At the HSE06 hybrid DFT level, monoclinic C11H14BrNO3 (#4) shows a computed direct gap Eg^dir of 5.76 eV and a computed Eg^SOC of 5.71 eV.

At the r²SCAN + spin-orbit coupling level, holes in monoclinic Ba2LaAg5S6 (#12) shows a peak thermoelectric power factor per relaxation time at 300 K of 4.1 ×10¹⁰ W/(m K² s), a peak thermoelectric power factor per relaxation time at 600 K of 9.4 ×10¹⁰ W/(m K² s) and a peak thermoelectric power factor per relaxation time at 900 K of 16 ×10¹⁰ W/(m K² s).

According to HSE06 hybrid DFT, a (101) slab of triclinic InGeTaS5 (#2) (top layer 3 S, then InS2, from the bulk band edges) has a surface electron affinity χ of 5.29 eV.

At the r2SCAN meta-GGA level, orthorhombic Rh2CuSn2 (#51) shows a 44 component of the elastic stiffness tensor in Voigt notation of 70.7 GPa, a 55 component of the elastic stiffness tensor in Voigt notation of 7.8 GPa and a 66 component of the elastic stiffness tensor in Voigt notation of 76.1 GPa.

According to r²SCAN+rVV10, monoclinic Cr2NbSe6 (#12) has a cell volume per atom of 21.9 Å^3/atom.

According to HSE06+D3(BJ), trigonal Hf4Se7Te (#156) (biaxially strained by -3% in the (0001) plane) has a computed electronic band gap of 0.00 eV.

According to r2SCAN meta-GGA, monoclinic Ca2NiNbO6 (#11) has a heat of formation of -2.66 eV atom⁻¹.

According to r2SCAN meta-GGA, rhombohedral Lu13Ni6In (#166) has an In 5s orbital occupancy per atom of 1.1, a barycentre of the filled part of the In 5s band referenced to the Fermi energy of -6.02 eV, an In 5p orbital occupancy per atom of 2.6 and a barycentre of the filled part of the In 5p band referenced to the Fermi energy of -2.01 eV.